Calculated properties

Calculations on Pt3Au2 (space group P-3m1) with SevenNet-l3i5 (machine-learned potential) yield a lowest q = 0 optical phonon frequency ν_opt (minus sign if imaginary) of 22.44 cm-1.

Calculations on Y2Ti2O7 (space group P-1) with DFT (r2SCAN) yield a magnetic moment per atom of 0.00 μ_B/atom.

Calculations on Na2Zn(SeO4)2·2H2O (space group P-1) with DFT (r2SCAN) yield a static k value of 7.8.

With DFT-PBEsol, we obtain for AlAs₂In₃Sb₂ (space group R3m) a lowest q = 0 optical phonon frequency ν_opt (minus sign if imaginary) of 27.70 cm-1.

Calculations on O₆PbRuTe (space group P312) (10 GPa) with LAK yield a highest spin moment of any atom of 1.514 μ_B.

With r2SCAN+SOC, we obtain for Co₆Fe₅Ga (space group Immm) a magnetocrystalline anisotropy energy per unit volume of 0.15 MJ/m³, a magnetocrystalline anisotropy (MCA) of 0.012 meV per magnetic atom, a μ₀H_a of 0.18 T, a hardness parameter κ of 0.21, a theoretical (BH)_max of 271 kJ/m³ and a total spin magnetisation (μ₀M_spin) of 2.10 T.

With r2SCAN+rVV10, we obtain for PtSb₂Sr (space group Cmcm) a bulk modulus K of 71 GPa.

With r2SCANh, we obtain for BiTe₂Tl (space group R3̄m) a calculated bandgap of 0.97 eV.

Calculations on AuNbNi (space group C2/m) with DFT (r2SCAN) yield a CIELAB lightness L* of 79, a redness (a*) of 0.00, a b* value of 0.00 and a C* of 0.00.

Calculations on the (101) surface of kesterite BeCu₂Se₄Sn with DFT (r2SCAN) yield a surface energy per unit area of 0.43 J/m².

With HSE06+D3(BJ), we obtain for a nanosheet of Ni₂SnTe₂ (180°-twisted bilayer, Te-on-Te stacking) a N(E) within ~0.2 eV of EF of 0.431 states/eV per atom.

With MACE-MPA-0+D3(BJ) (machine-learned potential), we obtain for Cu2GaAlS2Se2 (space group C2) a formation energy per atom of -0.65 eV/atom.